{"formula": "O6Se2Te", "sg": "No. 146", "xc": "r2SCAN+rVV10", "E above hull [meV atom⁻¹]": 113, "atomisation energy per atom [eV per atom]": 3.55, "mass per unit volume [g cm⁻³]": 4.58, "spin-orbit-corrected formation energy per atom [eV per atom]": -0.761}
{"formula": "BaKO4U", "sg": "No. 107", "xc": "r2SCAN+U", "calculated energy gap [eV]": 2.37}